{"formula": "orthorhombic AgBa₂Ge₃", "sg": "Fmmm, no. 69", "xc": "r²SCAN", "opaque-surface solar absorptance α_sol [%]": 57, "luminous transmittance T_lum for a 10 nm thin film [%]": 31, "bandwidth of hyperbolic dispersion [eV]": 0.00, "interband ε2 averaged over 800–2500 nm": 17}
{"formula": "monoclinic GaNa₂As₂", "sg": "C2/m, no. 12", "xc": "r²SCAN", "opaque-surface solar absorptance α_sol [%]": 66, "luminous transmittance T_lum for a 10 nm thin film [%]": 46, "bandwidth of hyperbolic dispersion [eV]": 0.74, "interband ε2 averaged over 800–2500 nm": 2.3}
{"formula": "cubic InIrRuZr", "sg": "F4̄3m, no. 216", "xc": "r²SCAN", "opaque-surface solar absorptance α_sol [%]": 47, "luminous transmittance T_lum for a 10 nm thin film [%]": 26, "interband ε2 averaged over 800–2500 nm": 25}
{"formula": "hexagonal PbAgY", "sg": "P6̄2m, no. 189", "xc": "r²SCAN", "opaque-surface solar absorptance α_sol [%]": 48, "luminous transmittance T_lum for a 10 nm thin film [%]": 20, "bandwidth of hyperbolic dispersion [eV]": 0.00, "interband ε2 averaged over 800–2500 nm": 22}
{"formula": "hexagonal NiYSb", "sg": "P6₃mc, no. 186", "xc": "r²SCAN", "opaque-surface solar absorptance α_sol [%]": 53, "luminous transmittance T_lum for a 10 nm thin film [%]": 21, "bandwidth of hyperbolic dispersion [eV]": 0.00, "interband ε2 averaged over 800–2500 nm": 11}
{"formula": "tetragonal Ca₅Ge₃", "sg": "I4/mcm, no. 140", "xc": "r²SCAN", "opaque-surface solar absorptance α_sol [%]": 57, "luminous transmittance T_lum for a 10 nm thin film [%]": 22, "bandwidth of hyperbolic dispersion [eV]": 0.00, "interband ε2 averaged over 800–2500 nm": 6.0}
{"formula": "orthorhombic AlYbCsSe₃", "sg": "Cmcm, no. 63", "xc": "r2SCAN+rVV10", "opaque-surface solar absorptance α_sol [%]": 84, "luminous transmittance T_lum for a 10 nm thin film [%]": 85, "bandwidth of hyperbolic dispersion [eV]": 0.00, "interband ε2 averaged over 800–2500 nm": 1.8}
{"formula": "orthorhombic AuSrBaSi₃", "sg": "Fmmm, no. 69", "xc": "r²SCAN", "opaque-surface solar absorptance α_sol [%]": 58, "luminous transmittance T_lum for a 10 nm thin film [%]": 28, "bandwidth of hyperbolic dispersion [eV]": 0.00, "interband ε2 averaged over 800–2500 nm": 15}
{"formula": "rhombohedral Au₃SbTe", "sg": "R3m, no. 160", "xc": "r2SCAN+rVV10", "opaque-surface solar absorptance α_sol [%]": 59, "luminous transmittance T_lum for a 10 nm thin film [%]": 24, "bandwidth of hyperbolic dispersion [eV]": 0.00, "interband ε2 averaged over 800–2500 nm": 4.6}
{"formula": "monoclinic AuSrSbSe₃", "sg": "P2₁/m, no. 11", "xc": "r2SCAN+rVV10", "opaque-surface solar absorptance α_sol [%]": 64, "luminous transmittance T_lum for a 10 nm thin film [%]": 37, "bandwidth of hyperbolic dispersion [eV]": 0.00, "interband ε2 averaged over 800–2500 nm": 7.1}
{"formula": "orthorhombic TiScCuS₄", "sg": "Imma, no. 74", "xc": "r²SCAN", "opaque-surface solar absorptance α_sol [%]": 63, "luminous transmittance T_lum for a 10 nm thin film [%]": 41, "bandwidth of hyperbolic dispersion [eV]": 0.00, "interband ε2 averaged over 800–2500 nm": 7.2}
{"formula": "Bi3ScO7", "sg": "C2221", "xc": "r²SCAN", "opaque-surface solar absorptance α_sol [%]": 74, "luminous transmittance T_lum for a 10 nm thin film [%]": 71, "bandwidth of hyperbolic dispersion [eV]": 0.57, "interband ε2 averaged over 800–2500 nm": 8.1}